Cu3S8Ta2Tl3 (C2)
functional: r2SCAN+rVV10
stiffness matrix element C46: -0.9 GPa

InY6Zn (I4/mmm)
functional: r2SCAN
stiffness matrix element C11: 93.5 GPa
stiffness matrix element C12: 20.3 GPa
stiffness matrix element C13: 39.6 GPa
stiffness matrix element C33: 64.9 GPa
stiffness matrix element C44: 46.8 GPa
stiffness matrix element C66: 30.0 GPa

MnNbS4 (C2/m)
functional: r2SCAN+rVV10
stiffness matrix element C46: -13.4 GPa

La2SnF8 (C2/m)
functional: r2SCAN
stiffness matrix element C46: 1.3 GPa

NRuTa3 (Cmcm)
functional: r2SCAN
remark: elastically unstable
stiffness matrix element C11: 449 GPa
stiffness matrix element C12: 209 GPa
stiffness matrix element C13: 180 GPa
stiffness matrix element C22: 388 GPa
stiffness matrix element C23: 216 GPa
stiffness matrix element C33: 469 GPa

CFeHf (P-62m)
functional: r2SCAN
stiffness matrix element C11: 388 GPa
stiffness matrix element C12: 133 GPa
stiffness matrix element C13: 134 GPa
stiffness matrix element C33: 466 GPa
stiffness matrix element C44: 171 GPa

HfZrAu2 (P4mm)
functional: r2SCAN
stiffness matrix element C11: 196 GPa
stiffness matrix element C12: 118 GPa
stiffness matrix element C13: 115 GPa
stiffness matrix element C33: 213 GPa
stiffness matrix element C44: 79.7 GPa
stiffness matrix element C66: 92.7 GPa

In3Pt2ScTi2 (Amm2)
functional: r2SCAN
stiffness matrix element C44: 57.2 GPa
stiffness matrix element C55: 64.2 GPa
stiffness matrix element C66: 65.2 GPa

Al2CaSe4 (I422)
functional: r2SCAN+rVV10
stiffness matrix element C11: 50.3 GPa
stiffness matrix element C12: 33.7 GPa
stiffness matrix element C13: 20.6 GPa
stiffness matrix element C33: 124 GPa
stiffness matrix element C44: 26.7 GPa
stiffness matrix element C66: 23.1 GPa

MoO2Te (P-1)
functional: r2SCAN+U
stiffness matrix element C45: -12.5 GPa
stiffness matrix element C46: -0.3 GPa
stiffness matrix element C56: -1.1 GPa

LaMg11Zn (C2/m)
functional: r2SCAN
stiffness matrix element C44: 44.0 GPa
stiffness matrix element C55: 32.3 GPa
stiffness matrix element C66: 31.0 GPa
stiffness matrix element C15: 1.1 GPa
stiffness matrix element C25: -3.4 GPa
stiffness matrix element C35: 1.0 GPa

Al6AuGd2Si4 (R-3m)
functional: r2SCAN
stiffness matrix element C11: 161 GPa
stiffness matrix element C12: 59.7 GPa
stiffness matrix element C13: 51.7 GPa
stiffness matrix element C33: 150 GPa
stiffness matrix element C44: 53.9 GPa
stiffness matrix element C14: 14.0 GPa

C3TaTi2 (Pnma)
functional: r2SCAN
stiffness matrix element C44: 209 GPa
stiffness matrix element C55: 239 GPa
stiffness matrix element C66: 210 GPa

NbNi5 (Cmmm)
functional: r2SCAN
stiffness matrix element C11: 311 GPa
stiffness matrix element C12: 190 GPa
stiffness matrix element C13: 181 GPa
stiffness matrix element C22: 303 GPa
stiffness matrix element C23: 181 GPa
stiffness matrix element C33: 316 GPa

AlBa2In2 (C2/m)
functional: r2SCAN
stiffness matrix element C46: 3.6 GPa

Mg2Pd3Sb (P-3m1)
functional: r2SCAN
stiffness matrix element C11: 181 GPa
stiffness matrix element C12: 84.9 GPa
stiffness matrix element C13: 74.8 GPa
stiffness matrix element C33: 200 GPa
stiffness matrix element C44: 30.9 GPa
stiffness matrix element C14: -22.0 GPa

C4H4O4Pb (P21/c)
functional: r2SCAN+rVV10
stiffness matrix element C44: 15.2 GPa
stiffness matrix element C55: 8.2 GPa
stiffness matrix element C66: 12.1 GPa
stiffness matrix element C15: 2.0 GPa
stiffness matrix element C25: 3.1 GPa
stiffness matrix element C35: -5.5 GPa

ErRhB4 (Pbam)
functional: r2SCAN
stiffness matrix element C11: 487 GPa
stiffness matrix element C12: 114 GPa
stiffness matrix element C13: 109 GPa
stiffness matrix element C22: 485 GPa
stiffness matrix element C23: 113 GPa
stiffness matrix element C33: 407 GPa

N4Sc4Zr (I4/m)
functional: r2SCAN
stiffness matrix element C11: 339 GPa
stiffness matrix element C12: 78.1 GPa
stiffness matrix element C13: 103 GPa
stiffness matrix element C33: 343 GPa
stiffness matrix element C44: 126 GPa
stiffness matrix element C66: 129 GPa

AsPV (C2/m)
functional: r2SCAN
stiffness matrix element C46: 21.9 GPa

InK2Na3O4 (Pnnm)
functional: r2SCAN
stiffness matrix element C44: 22.0 GPa
stiffness matrix element C55: 32.9 GPa
stiffness matrix element C66: 22.9 GPa

InNi2Tb2 (P4/mbm)
functional: r2SCAN
stiffness matrix element C11: 130 GPa
stiffness matrix element C12: 68.5 GPa
stiffness matrix element C13: 69.8 GPa
stiffness matrix element C33: 118 GPa
stiffness matrix element C44: 51.1 GPa
stiffness matrix element C66: 45.7 GPa

CoIr2Y8 (C2/m)
functional: r2SCAN
stiffness matrix element C44: 21.8 GPa
stiffness matrix element C55: 24.5 GPa
stiffness matrix element C66: 17.6 GPa
stiffness matrix element C15: -5.5 GPa
stiffness matrix element C25: 1.6 GPa
stiffness matrix element C35: -0.7 GPa

AlRh2Y2 (C2/c)
functional: r2SCAN
stiffness matrix element C44: 33.5 GPa
stiffness matrix element C55: 32.3 GPa
stiffness matrix element C66: 46.0 GPa
stiffness matrix element C15: -19.0 GPa
stiffness matrix element C25: 11.9 GPa
stiffness matrix element C35: 2.2 GPa

In2SbTe (P4/mmm)
functional: r2SCAN+rVV10
stiffness matrix element C11: 89.4 GPa
stiffness matrix element C12: 52.1 GPa
stiffness matrix element C13: 24.7 GPa
stiffness matrix element C33: 117 GPa
stiffness matrix element C44: 23.8 GPa
stiffness matrix element C66: 43.5 GPa

Au6InSc2 (C2/m)
functional: r2SCAN
stiffness matrix element C44: 12.6 GPa
stiffness matrix element C55: 48.5 GPa
stiffness matrix element C66: 11.6 GPa
stiffness matrix element C15: -1.6 GPa
stiffness matrix element C25: 14.4 GPa
stiffness matrix element C35: 2.2 GPa

Cs2Ca2P6O18·2H2O (P2_1/c)
functional: r2SCAN
stiffness matrix element C11: 59.7 GPa
stiffness matrix element C12: 25.1 GPa
stiffness matrix element C13: 21.7 GPa
stiffness matrix element C22: 53.5 GPa
stiffness matrix element C23: 16.7 GPa
stiffness matrix element C33: 54.2 GPa

FeIr2Nb (P4/mmm)
functional: r2SCAN
stiffness matrix element C11: 377 GPa
stiffness matrix element C12: 194 GPa
stiffness matrix element C13: 206 GPa
stiffness matrix element C33: 436 GPa
stiffness matrix element C44: 162 GPa
stiffness matrix element C66: 169 GPa

LaPd4Y (Cmcm)
functional: r2SCAN
stiffness matrix element C44: 37.0 GPa
stiffness matrix element C55: 44.9 GPa
stiffness matrix element C66: 27.9 GPa

MnRhS4 (P21/c)
functional: r2SCAN
stiffness matrix element C44: 101 GPa
stiffness matrix element C55: 104 GPa
stiffness matrix element C66: 104 GPa
stiffness matrix element C15: -2.8 GPa
stiffness matrix element C25: -2.8 GPa
stiffness matrix element C35: 10.5 GPa

Fe2La3Sn4 (C2/m)
functional: r2SCAN
stiffness matrix element C44: 33.8 GPa
stiffness matrix element C55: 23.6 GPa
stiffness matrix element C66: 50.3 GPa
stiffness matrix element C15: 9.2 GPa
stiffness matrix element C25: 5.2 GPa
stiffness matrix element C35: -5.7 GPa

Ba3F12Y2 (P4/mbm)
functional: r2SCAN
stiffness matrix element C11: 87.5 GPa
stiffness matrix element C12: 42.3 GPa
stiffness matrix element C13: 45.0 GPa
stiffness matrix element C33: 113 GPa
stiffness matrix element C44: 20.6 GPa
stiffness matrix element C66: 22.5 GPa